DFT results

Q: What does DFT-HSE06 give for a nanosheet of CrTiCl6?
A: The ionisation energy is 7.06 eV.

Q: What does WC give for the (010) facet of Sr3SSe2 [No. 71] (12.3 Å slab)?
A: The surface ionisation energy is 4.19 eV.

Task: estimate the DFT-r2SCAN result for the (0001) facet of RuLiF6 [No. 148] (a half layer of Li termination above 3 F, from the bulk band edges).
Answer: surface ionisation energy 9.49 eV

Q: What does DFT-HSE06 give for the (110) surface of SrNb8O14 [Pbam] (ending in half a plane of Sr2O2 over Nb, from the bulk band edges)?
A: The surface ionisation energy is 4.26 eV.

Q: What does DFT-HSE06 give for the (101) facet of ordered ZnSn0.5Si0.5P2 [No. 82] (P termination above Zn, from the bulk band edges)?
A: The surface ionisation energy is 5.55 eV.

Q: What does DFT-r2SCAN give for the (10-1) facet of Ga3Sr3N5 [No. 2] (Sr termination above Ga, from the bulk band edges)?
A: The surface ionisation energy is 2.72 eV.

Task: estimate the HISS result for the (001) surface of TiSiO4 [P21/c] (9.5 Å film).
Answer: surface ionisation energy 8.15 eV

Task: estimate the DFT-HSE06 result for the (100) facet of CuRbO2 [No. 63] (12.1 Å slab).
Answer: surface ionisation energy 4.79 eV

Task: estimate the DFT-r2SCAN result for the (001) facet of In3AgSb2Te2 [No. 115].
Answer: surface ionisation energy 5.39 eV

Task: estimate the DFT-HSE06 result for the (110) facet of TaMg2N3 [No. 36] (N termination above MgTaN, from the bulk band edges).
Answer: surface ionisation energy 4.88 eV

Task: estimate the DFT-r2SCAN result for the (201) facet of dithorium oxide phosphate (Th2O(PO4)2) [No. 64] (O (out of ThO) termination above a half layer of O, OP, Th (out of ThO) and O, from the bulk band edges).
Answer: surface ionisation energy 7.69 eV

Q: What does DFT-HSE06 give for the (100) facet of RbF·H2O [No. 62] (Rb termination above F, from the bulk band edges)?
A: The surface ionisation energy is 6.69 eV.

Q: What does DFT-r2SCAN give for the (110) facet of LiSiB6 [No. 64] (B termination above B and LiSiB4, from the bulk band edges)?
A: The surface ionisation energy is 4.80 eV.

Q: What does DFT-HSE06 give for a (010) thin film of CdMg5S6 (~11 Å slab cut parallel to {110} of the cubic parent structure, with Se occupying the outermost S sites)?
A: The ionisation energy is 5.18 eV.

Q: What does DFT-HSE06 give for the (110) facet of Au2MgF8 [No. 12] (F termination above AuF, from the bulk band edges)?
A: The surface ionisation energy is 10.58 eV.

Task: estimate the DFT-HSE06 result for the (110) facet of silver gallium ditelluride (AgGaTe2) [No. 122] (Te termination above AgGa, from the bulk band edges).
Answer: surface ionisation energy 5.39 eV

Task: estimate the r2SCAN+U result for the (010) surface of Ca2CoSbO6 [P21/c] (ending in 2 O over Ca, from the bulk band edges).
Answer: surface ionisation energy 6.75 eV

Q: What does DFT-HSE06 give for the (001) surface of CoPSe [Pbca] (ending in Se over Co, from the bulk band edges)?
A: The surface ionisation energy is 5.54 eV.

Task: estimate the DFT-r2SCAN result for the (31-1) facet of RuInSr2O6 [No. 12].
Answer: surface ionisation energy 5.71 eV

Q: What does r2SCAN+rVV10 give for the (001) surface of K2MnP2S6 [P21/c] (ending in 2 S over P, from the bulk band edges)?
A: The surface ionisation energy is 5.68 eV.

Task: estimate the r2SCAN+U result for the (100) surface of GeVO4 [I41md].
Answer: surface ionisation energy 5.98 eV

Q: What does DFT-HSE06 give for the (110) facet of weberite-type NbGd3O7 [No. 63] (a half layer of O termination above 3 O, from the bulk band edges)?
A: The surface ionisation energy is 7.53 eV.

Task: estimate the DFT-r2SCAN result for the (114) facet of Bi2TbO4Br [No. 123] (BiO2 termination above TbBr, from the bulk band edges) (remark: 4f levels left out).
Answer: surface ionisation energy 5.69 eV

When Mg3Sb2 (P-3m1) is measured, the surface ionisation energy is 3.8 eV (photoemission threshold).
Task: estimate the DFT-r2SCAN result for the (112) facet of trimagnesium diantimonide (Mg3Sb2) [No. 142].
Answer: surface ionisation energy 4.40 eV